Simulation summary

[HSE12s] CsAuBr2 (P4/nmm): unit cell volume (8 atoms) = 287.0 Å³
[DFT-PBEsol] orthorhombic AlAsInP (#25): unit cell volume = 96.10 Å³, number of formula units Z = 1, volume per atom = 24.03 Å³
[PET-OMAD-S (machine-learned potential)] ferroelectric LiNbO3: volume of the unit cell (hexagonal axes, Z = 6) = 315.5 Å³, volume per atom = 10.52 Å³
[DFT (r2SCAN)] orthorhombic Ba2CuO3 (#71): unit cell volume (12 atoms) = 204.2 Å³